Compound & Space group & Method & Result \\
\hline
tetragonal TiPd$_{2}$ & I4/mmm, no. 139 & MACE-MPA-0 (machine-learned potential) & unit cell volume (6 atoms) 93.91 Å³; volume per atom 15.65 Å³ \\
trigonal Na$_{2}$Sb(AsF$_{6}$)F$_{6}$ & P312, no. 149 & r²SCAN & unit cell volume (Z = 1) 222.9 Å³ \\
tetragonal MnFe$_{5}$Ni$_{2}$ & I4/mmm, no. 139 & MEAM (force field) & unit cell volume 187.6 Å³; number of formula units Z 2 \\
rhombohedral Pd$_{3}$Se$_{2}$ & R32, no. 155 & r²SCAN & unit cell volume (hexagonal axes, Z = 3) 283.5 Å³; volume per atom 18.90 Å³ \\
tetragonal SrV$_{4}$O$_{9}$ & P4/n, no. 85 & HSE06 & unit cell volume 380.2 Å³; number of atoms in the cell 28; volume per atom 13.58 Å³ \\
C49 titanium disilicide & - & r²SCAN & unit cell volume (Z = 4) 169.9 Å³ \\
monoclinic Ge$_{3}$Sn$_{3}$N$_{8}$ & Pm, no. 6 & PBEsol & unit cell volume 201.0 Å³; number of formula units Z 1 \\
tetragonal MgFeO$_{2}$ & P4/mmm, no. 123 & MACE-MPA-0 (machine-learned potential) & unit cell volume 44.95 Å³; number of atoms in the cell 4 \\
trigonal In$_{3}$B$_{3}$As$_{4}$Sb$_{2}$ & P3m1, no. 156 & PBEsol & unit cell volume (Z = 1) 264.3 Å³ \\
orthorhombic ZrFeCo & Imma, no. 74 & r²SCAN & unit cell volume (Z = 4) 173.4 Å³ \\
tetragonal NiCu$_{3}$Al & I4mm, no. 107 & HSE06 & unit cell volume 120.5 Å³; number of atoms in the cell 10 \\
monoclinic MgMnIn$_{4}$Se$_{7}$S & Cm, no. 8 & PBEsol & unit cell volume (28 atoms) 695.1 Å³ \\
tetragonal Mg$_{6}$CdZnTe$_{8}$ & P4/mmm, no. 123 & r²SCAN & unit cell volume 420.4 Å³; number of formula units Z 1 \\
rhombohedral Sc$_{4}$Ru$_{2}$PdCu & R$\bar{3}$m, no. 166 & r²SCAN & unit cell volume (hexagonal axes, 24 atoms) 401.0 Å³ \\
ZrS2I2 & C2/m & MACE-MPA-0+D3(BJ) (machine-learned potential) & unit cell volume 599.3 Å³; number of formula units Z 4 \\
orthorhombic NaSr$_{2}$Ir$_{6}$Be$_{2}$B$_{4}$ & Fddd, no. 70 & r²SCAN & unit cell volume (120 atoms) 1865 Å³; volume per atom 15.54 Å³ \\
cubic Ti$_{3}$Sn & Fm$\bar{3}$m, no. 225 & PET-OMat-S (machine-learned potential) & unit cell volume (Z = 4) 288.5 Å³; volume per atom 18.03 Å³ \\
RuCuAl3 & I4mm & PBEsol & unit cell volume (10 atoms) 135.2 Å³ \\
monoclinic Sr$_{2}$LaTaO$_{6}$ & C2/m, no. 12 & r²SCAN & unit cell volume 304.3 Å³; number of formula units Z 2 \\
tetragonal LaLuAl$_{2}$O$_{6}$ & P4/mmm, no. 123 & PBE & unit cell volume 104.7 Å³; number of atoms in the cell 10 \\
monoclinic RbPb$_{3}$Cl$_{7}$ & C2/m, no. 12 & r2SCAN+rVV10 & unit cell volume (22 atoms) 648.1 Å³ \\
orthorhombic CuPdAgIn & Pmm2, no. 25 & PBEsol & unit cell volume 125.4 Å³; number of atoms in the cell 8 \\
tetragonal LiCuGa$_{2}$S$_{4}$ & I$\bar{4}$, no. 82 & HSE06+D3 & unit cell volume (16 atoms) 296.6 Å³ \\
tetragonal IrAu$_{3}$ & I4/mmm, no. 139 & PBEsol & unit cell volume (Z = 2) 129.8 Å³ \\